Crystal  Symmetry  Functional  Result
Mg4Pd2Ga5  P2/m  r2SCAN  elastic constant (C44) 33.1 GPa; elastic constant (C55) 32.5 GPa; elastic constant (C66) 26.1 GPa; elastic constant (C15) -0.7 GPa; elastic constant (C25) 0.4 GPa; elastic constant (C35) -1.7 GPa
Fe3Ni2Pt4  C2/m  r2SCAN  elastic constant (C44) 127 GPa; elastic constant (C55) 70.5 GPa; elastic constant (C66) 98.3 GPa; elastic constant (C15) 34.7 GPa; elastic constant (C25) 9.2 GPa; elastic constant (C35) -19.6 GPa
V2Rh3Pd  Cmmm  r2SCAN  elastic constant (C44) 137 GPa; elastic constant (C55) 161 GPa; elastic constant (C66) 154 GPa
La2MgMnSe5  Cmc2_1  r2SCAN  elastic constant (C11) 114 GPa; elastic constant (C12) 42.0 GPa; elastic constant (C13) 44.6 GPa; elastic constant (C22) 97.4 GPa; elastic constant (C23) 44.4 GPa; elastic constant (C33) 91.0 GPa
Ca2GaTaO6  P2_1/c  r2SCAN  elastic constant (C46) 5.0 GPa
MgIn4SnSe8  R3m  r2SCAN+rVV10  elastic constant (C11) 83.2 GPa; elastic constant (C12) 46.2 GPa; elastic constant (C13) 41.2 GPa; elastic constant (C33) 77.2 GPa; elastic constant (C44) 11.2 GPa; elastic constant (C14) 8.5 GPa
MnOSe  Pnma  r2SCAN+rVV10  elastic constant (C11) 168 GPa; elastic constant (C12) 36.1 GPa; elastic constant (C13) 17.4 GPa; elastic constant (C22) 180 GPa; elastic constant (C23) 16.9 GPa; elastic constant (C33) 40.4 GPa
Zr4Fe2In5  P2/m  r2SCAN  elastic constant (C44) 64.4 GPa; elastic constant (C55) 48.1 GPa; elastic constant (C66) 69.2 GPa; elastic constant (C15) -13.4 GPa; elastic constant (C25) 0.3 GPa; elastic constant (C35) 10.5 GPa